| Formula | Symmetry | Theory | Remark | Total magnetic moment per formula unit [μB] |
|---|---|---|---|---|
| V2CAs | P63/mmc | DFT-r2SCAN | - | 0.00 |
| Y4Ga2N | I4/mmm | r2SCAN+rVV10 | - | 0.00 |
| Na4Li2GeSbS2 | I4/mmm | vdW-DF3-opt2 | - | 0.00 |
| BaHfSiO5 | C2/c | DFT-PBE | - | 0.00 |
| rock-salt CrN | Fm-3m | DFT-r2SCAN | - | 0.00 |
| KPuI6 | R-3 | r2SCAN+rVV10 | - | 0.00 |
| NbRuSi2 | Pnma | DFT (LDA) | - | 0.00 |
| K2MnI2Cl4 | I4/mmm | DFT-r2SCAN | another spin order may be lower | 3.00 |
| BNH2 | R3m | DFT-r2SCAN | - | 0.00 |
| C3H7CoNO7 | P212121 | r2SCAN+U+rVV10 | - | 0.00 |
| lithium hexafluoroaluminate | C2 | DFT-PBEsol | - | 0.00 |
| ZrTi2Ta | C2/m | DFT-r2SCAN | - | 1.66 |
| KTaSiS5 | P1 | r2SCAN+rVV10 | - | 0.00 |
| KSr3BiO6 | C2 | DFT-r2SCAN | - | 0.00 |
| YBi2O4Cl | P4/mmm | DFT-HSE06 | - | 0.00 |
| CsFeMo2O8 | P-3m1 | r2SCAN+U | the magnetic order is undecided | 0.00 |
| Li2PdH | R-3m | DFT-r2SCAN | - | 0.00 |
| Ba2CuO2Br | Pmmn | r2SCAN+rVV10 | - | 0.00 |
| BaAlSn | P3m1 | DFT-r2SCAN | - | 0.00 |
| CaMgSi | Pnma | DFT-PBEsol | - | 0.00 |
| Pb3V2O7 | Ccce | DFT-r2SCAN | - | 0.01 |
| ZrFe6Si6 | P6/mmm | DFT-PBE | doubtful | 0.00 |
| Pd3S8 | P-1 | DFT-r2SCAN | - | 0.00 |
| Th6Mn23-type Hf6Co23 | - | DFT-r2SCAN | - | 33.35 |
| MnFeSe2 | Ibam | DFT-r2SCAN | - | 1.0 |
| K2PdSnS4 | I4/mcm | r2SCAN+rVV10 | - | 0.00 |
| B1 zirconium nitride | - | DFT-PBEsol | - | 0.00 |
| SmBeHS2 | P63mc | DFT-r2SCAN | 4f moments left out | 0.00 |
| RbTi4N5 | R-3m | DFT-r2SCAN | - | 0.00 |
| SrPt2As2 | I4/mmm | r2SCAN+rVV10 | - | 0.00 |
| FrPuO4 | P4/mmm | r2SCAN+U | - | 0.00 |
| GdLu2Al5O12 | I-42d | r2SCAN+rVV10 | the magnetic order is undecided | 7.0 |